| crystal | space group | functional | remark | result |
|---|---|---|---|---|
| ErOs2 | P63/mmc | r2SCAN meta-GGA | 4f levels left out | distance to the convex hull 0.0 meV atom⁻¹; N(EF) 1.01 per eV per atom; unenhanced Sommerfeld coefficient γ 7.17 mJ/(mol K²); calculated density 17.28 g cm⁻³; DFT+SOC formation energy -0.453 eV per atom |
| YIr2Al4 | Pnma | r2SCAN meta-GGA | - | distance to the convex hull 108 meV atom⁻¹; cohesive energy per atom 5.54 eV per atom; N(EF) 0.50 per eV per atom; unenhanced Sommerfeld coefficient γ 8.26 mJ/(mol K²); calculated density 8.07 g cm⁻³; DFT+SOC formation energy -0.854 eV per atom |
| Ti6PtAl2 | P-62m, no. 189 | r2SCAN meta-GGA | - | distance to the convex hull 67 meV atom⁻¹; cohesive energy per atom 5.01 eV per atom; N(EF) 0.89 per eV per atom; unenhanced Sommerfeld coefficient γ 18.81 mJ/(mol K²); calculated density 5.89 g cm⁻³; DFT+SOC formation energy -0.458 eV per atom |
| BaCuIn2Ge | I4mm, no. 107 | r2SCAN meta-GGA | - | distance to the convex hull 7 meV atom⁻¹; cohesive energy per atom 3.36 eV per atom; N(EF) 0.28 per eV per atom; unenhanced Sommerfeld coefficient γ 3.35 mJ/(mol K²); calculated density 6.85 g cm⁻³ |
| CaY2In2 | P4/mbm, no. 127 | r2SCAN meta-GGA | - | distance to the convex hull 40 meV atom⁻¹; cohesive energy per atom 3.55 eV per atom; N(EF) 0.55 per eV per atom; unenhanced Sommerfeld coefficient γ 6.45 mJ/(mol K²); calculated density 5.05 g cm⁻³ |
| Sr5Pt2Ag | I4/mcm | r2SCAN meta-GGA | - | distance to the convex hull 2 meV atom⁻¹; cohesive energy per atom 3.51 eV per atom; N(EF) 0.62 per eV per atom; unenhanced Sommerfeld coefficient γ 11.68 mJ/(mol K²); calculated density 6.01 g cm⁻³; DFT+SOC formation energy -0.576 eV per atom |
| CaLa2Ni6 | P6/mmm, no. 191 | r2SCAN meta-GGA | - | distance to the convex hull 45 meV atom⁻¹; cohesive energy per atom 4.40 eV per atom; N(EF) 0.37 per eV per atom; unenhanced Sommerfeld coefficient γ 7.74 mJ/(mol K²); calculated density 6.63 g cm⁻³ |
| Ba3RhZn | Pmmn, no. 59 | r2SCAN+rVV10 | - | distance to the convex hull 78 meV atom⁻¹; cohesive energy per atom 3.02 eV per atom; N(EF) 1.02 per eV per atom; unenhanced Sommerfeld coefficient γ 12.00 mJ/(mol K²); calculated density 5.15 g cm⁻³ |
| ordered YSb0.2As0.8 | I4/m, no. 87 | r2SCAN+rVV10 | - | distance to the convex hull 26 meV atom⁻¹; cohesive energy per atom 5.40 eV per atom; N(EF) 0.09 per eV per atom; unenhanced Sommerfeld coefficient γ 0.42 mJ/(mol K²); calculated density 5.65 g cm⁻³; DFT+SOC formation energy -1.722 eV per atom |
| Ti2Mn3Sb2 | R3m, no. 160 | r2SCAN meta-GGA | - | distance to the convex hull 90 meV atom⁻¹; cohesive energy per atom 3.71 eV per atom; N(EF) 0.56 per eV per atom; unenhanced Sommerfeld coefficient γ 9.24 mJ/(mol K²); calculated density 6.80 g cm⁻³; DFT+SOC formation energy -0.253 eV per atom |
| ScAu2Al4 | Pnma | r2SCAN meta-GGA | - | distance to the convex hull 22 meV atom⁻¹; cohesive energy per atom 4.18 eV per atom; N(EF) 0.26 per eV per atom; unenhanced Sommerfeld coefficient γ 4.27 mJ/(mol K²); calculated density 7.41 g cm⁻³; DFT+SOC formation energy -0.609 eV per atom |
| Pd8Zn | I4/mmm, no. 139 | r2SCAN meta-GGA | - | distance to the convex hull 0.0 meV atom⁻¹; cohesive energy per atom 3.97 eV per atom; N(EF) 1.39 per eV per atom; unenhanced Sommerfeld coefficient γ 29.61 mJ/(mol K²); calculated density 11.49 g cm⁻³ |
| Sr2Pd4Ge3Bi | P-4m2, no. 115 | r2SCAN meta-GGA | - | distance to the convex hull 60 meV atom⁻¹; cohesive energy per atom 4.06 eV per atom; N(EF) 0.45 per eV per atom; unenhanced Sommerfeld coefficient γ 10.6 mJ/(mol K²); calculated density 8.06 g cm⁻³; DFT+SOC formation energy -0.652 eV per atom |
| NiAu3 | I4/mmm, no. 139 | r2SCAN meta-GGA | - | distance to the convex hull 97 meV atom⁻¹; cohesive energy per atom 3.63 eV per atom; N(EF) 0.39 per eV per atom; unenhanced Sommerfeld coefficient γ 3.68 mJ/(mol K²); calculated density 17.02 g cm⁻³; DFT+SOC formation energy 0.079 eV per atom |
| Ti2MnCoPt2Ga2 | P-4m2, no. 115 | r2SCAN meta-GGA | - | distance to the convex hull 94 meV atom⁻¹; cohesive energy per atom 4.95 eV per atom; N(EF) 0.67 per eV per atom; unenhanced Sommerfeld coefficient γ 12.64 mJ/(mol K²); calculated density 10.7 g cm⁻³; DFT+SOC formation energy -0.648 eV per atom |
| Nb2V4W3 | P-3m1, no. 164 | r2SCAN meta-GGA | - | distance to the convex hull 70 meV atom⁻¹; cohesive energy per atom 6.18 eV per atom; N(EF) 1.16 per eV per atom; unenhanced Sommerfeld coefficient γ 24.57 mJ/(mol K²); calculated density 11.49 g cm⁻³; DFT+SOC formation energy -0.013 eV per atom |
| YSc2Ag | Pnma | r2SCAN meta-GGA | - | distance to the convex hull 61 meV atom⁻¹; cohesive energy per atom 3.86 eV per atom; N(EF) 0.78 per eV per atom; unenhanced Sommerfeld coefficient γ 7.32 mJ/(mol K²); calculated density 4.83 g cm⁻³ |
| RhPt2Sn4 | R-3m, no. 166 | r2SCAN meta-GGA | - | distance to the convex hull 33 meV atom⁻¹; cohesive energy per atom 4.75 eV per atom; N(EF) 0.34 per eV per atom; unenhanced Sommerfeld coefficient γ 5.60 mJ/(mol K²); calculated density 10.98 g cm⁻³; DFT+SOC formation energy -0.468 eV per atom |
| BaRhCu2 | R-3m | r2SCAN meta-GGA | - | distance to the convex hull 7 meV atom⁻¹; cohesive energy per atom 3.93 eV per atom; N(EF) 0.48 per eV per atom; unenhanced Sommerfeld coefficient γ 4.56 mJ/(mol K²); calculated density 7.06 g cm⁻³ |
| Cr2ZrTaO8 | Cmmm, no. 65 | r2SCAN+U | - | distance to the convex hull 71 meV atom⁻¹; N(EF) 0.26 per eV per atom; unenhanced Sommerfeld coefficient γ 7.2 mJ/(mol K²); calculated density 6.33 g cm⁻³; DFT+SOC formation energy -2.845 eV per atom |
| beta-V4As3 | - | r2SCAN meta-GGA | - | distance to the convex hull 0.0 meV atom⁻¹; cohesive energy per atom 4.53 eV per atom; N(EF) 0.42 per eV per atom; unenhanced Sommerfeld coefficient γ 7.00 mJ/(mol K²); calculated density 6.54 g cm⁻³ |
| half-Heusler HoAuPb | - | r2SCAN meta-GGA | 4f levels left out | distance to the convex hull 0.0 meV atom⁻¹; N(EF) 0.03 per eV per atom; unenhanced Sommerfeld coefficient γ 0.24 mJ/(mol K²); calculated density 12.26 g cm⁻³; DFT+SOC formation energy -0.821 eV per atom |
| Li3Sr3Ni4N4 | Immm, no. 71 | r2SCAN meta-GGA | - | distance to the convex hull 0.0 meV atom⁻¹; cohesive energy per atom 3.99 eV per atom; N(EF) 0.42 per eV per atom; unenhanced Sommerfeld coefficient γ 13.9 mJ/(mol K²); calculated density 4.08 g cm⁻³ |
| MnFe2CoP2 | Pmc2_1, no. 26 | r2SCAN meta-GGA | - | distance to the convex hull 0.0 meV atom⁻¹; cohesive energy per atom 4.50 eV per atom; N(EF) 0.17 per eV per atom; unenhanced Sommerfeld coefficient γ 2.40 mJ/(mol K²); calculated density 7.12 g cm⁻³ |
| Au5Ga2Al2 | P-1 | r2SCAN meta-GGA | - | distance to the convex hull 67 meV atom⁻¹; cohesive energy per atom 3.56 eV per atom; N(EF) 0.25 per eV per atom; unenhanced Sommerfeld coefficient γ 5.31 mJ/(mol K²); calculated density 12.38 g cm⁻³; DFT+SOC formation energy -0.249 eV per atom |
| Ti4NbPt5 | P4/mmm, no. 123 | r2SCAN meta-GGA | - | distance to the convex hull 14 meV atom⁻¹; cohesive energy per atom 6.29 eV per atom; N(EF) 0.60 per eV per atom; unenhanced Sommerfeld coefficient γ 14.2 mJ/(mol K²); calculated density 13.48 g cm⁻³; DFT+SOC formation energy -0.925 eV per atom |
| Sr2InSn | Fm-3m, no. 225 | r2SCAN meta-GGA | - | distance to the convex hull 116 meV atom⁻¹; cohesive energy per atom 2.91 eV per atom; N(EF) 0.64 per eV per atom; unenhanced Sommerfeld coefficient γ 6.00 mJ/(mol K²); calculated density 5.11 g cm⁻³; DFT+SOC formation energy -0.604 eV per atom |
| KPu4Cl12 | Im-3 | r2SCAN+U | - | distance to the convex hull 63 meV atom⁻¹; N(EF) 0.59 per eV per atom; unenhanced Sommerfeld coefficient γ 23.6 mJ/(mol K²); calculated density 4.16 g cm⁻³; density of states at the Fermi energy including spin-orbit interaction 0.66 per eV per atom |
| BaFe2Ga3 | Cmcm, no. 63 | r2SCAN meta-GGA | - | distance to the convex hull 111 meV atom⁻¹; cohesive energy per atom 3.57 eV per atom; N(EF) 0.55 per eV per atom; unenhanced Sommerfeld coefficient γ 7.74 mJ/(mol K²); calculated density 6.65 g cm⁻³ |
| MgTa5Ru6 | Immm | r2SCAN meta-GGA | - | distance to the convex hull 39 meV atom⁻¹; cohesive energy per atom 7.03 eV per atom; N(EF) 0.79 per eV per atom; unenhanced Sommerfeld coefficient γ 22.3 mJ/(mol K²); calculated density 13.72 g cm⁻³; DFT+SOC formation energy -0.436 eV per atom |
| ScRh2Si | Cmcm | r2SCAN meta-GGA | - | distance to the convex hull 43 meV atom⁻¹; cohesive energy per atom 5.92 eV per atom; N(EF) 0.43 per eV per atom; unenhanced Sommerfeld coefficient γ 4.08 mJ/(mol K²); calculated density 7.77 g cm⁻³ |
| WCrCoIr | Pmmm | r2SCAN meta-GGA | - | distance to the convex hull 143 meV atom⁻¹; cohesive energy per atom 5.83 eV per atom; N(EF) 0.76 per eV per atom; unenhanced Sommerfeld coefficient γ 7.20 mJ/(mol K²); calculated density 15.37 g cm⁻³; DFT+SOC formation energy -0.008 eV per atom |